Simulation summary

Crystal; Symmetry; Method; Result
Hf4N3; R-3m; PBEsol; "cell volume V (hexagonal axes, 21 atoms) 273.0 Å³; volume per atom 13.00 Å³"
Ga3InNP2As; Pmm2; r2SCAN; "unit cell volume 155.9 Å³; number of atoms in the cell 8"